DFT results

PBEsol gives Li$_4$SO$_3$H$_4$ (Pm, no. 6) a relative permittivity ε$_r$ (electronic contribution, averaged over directions) of 2.893 and a direction-averaged n(0) of 1.701.

PBEsol gives CsK$_2$LaI$_6$ (R3, no. 146) a relative permittivity ε$_r$ (electronic contribution, averaged over directions) of 3.140, a direction-averaged n(0) of 1.772 and a double refraction (n$_e$ − n$_o$) of 0.012.

SOGGA gives Sc$_2$PbTiO$_6$ (R3, no. 146) (+2.4% biaxial strain parallel to (0001)) a relative permittivity ε$_r$ (electronic contribution, averaged over directions) of 6.251, a direction-averaged n(0) of 2.500 and a double refraction (n$_e$ − n$_o$) of -0.120.

PBEsol predicts that Ti$_2$SnO$_6$ (P$\bar{3}$1m, no. 162) has a relative permittivity ε$_r$ (electronic contribution, averaged over directions) of 6.291, a κ$_l$,avg (300 K) of 9.630 W/(m·K), a lattice thermal conductivity perpendicular to the c axis at 300 K of 9.794 W/(m·K), a κ$_L$,c(300 K) of 9.300 W/(m·K) and a mean phonon thermal conductivity κ$_{ph}$ at 300 K, excluding phonon-isotope scattering of 9.714 W/(m·K).